Compound, Space group, Method, Remark, Enthalpy of mixing ΔH_mix with respect to pure Im-3m molybdenum and Im-3m gold [meV/atom]
MoAu3, Fm-3m, WC, not the ground state; doubtful: it includes the strain energy of another functional's geometry, 341.3